Calculated properties

At the r²SCAN level, Sr2RhIrSn4 [#38] shows a reflectivity (450 nm) of 41 %, a reflectivity (550 nm) of 41 %, a reflectivity (633 nm) of 44 % and a reflectivity (650 nm) of 45 %.
At the r²SCAN level, La2YGaO [P4/mmm] shows a reflectivity (450 nm) of 54 %, a reflectivity (550 nm) of 56 %, a reflectivity (633 nm) of 63 % and a reflectivity (650 nm) of 64 %.
According to r²SCAN, La3Ir4Zn4 [#71] has a reflectivity (450 nm) of 60 %, a reflectivity (550 nm) of 60 %, a reflectivity (633 nm) of 60 % and a reflectivity (650 nm) of 60 %.
According to r²SCAN, Sr2Au3Zn5 [P-4m2] has a reflectivity (450 nm) of 60 %, a reflectivity (550 nm) of 75 %, a reflectivity (633 nm) of 69 % and a reflectivity (650 nm) of 68 %.
At the r²SCAN level, ordered Hf0.5Zr0.5Pt3 [#123] shows a reflectivity (450 nm) of 59 %, a reflectivity (550 nm) of 54 %, a reflectivity (633 nm) of 61 % and a reflectivity (650 nm) of 62 %.
At the r²SCAN level, La2Au4Ga3Bi [#115] shows a reflectivity (450 nm) of 51 %, a reflectivity (550 nm) of 58 %, a reflectivity (633 nm) of 57 % and a reflectivity (650 nm) of 57 %.
According to r²SCAN, LaPdAl2Ge [#107] has a reflectivity (450 nm) of 53 %, a reflectivity (550 nm) of 54 %, a reflectivity (633 nm) of 55 % and a reflectivity (650 nm) of 55 %.
According to r²SCAN, LaIr3Sn2 [#191] has a reflectivity (450 nm) of 43 %, a reflectivity (550 nm) of 56 %, a reflectivity (633 nm) of 61 % and a reflectivity (650 nm) of 62 %.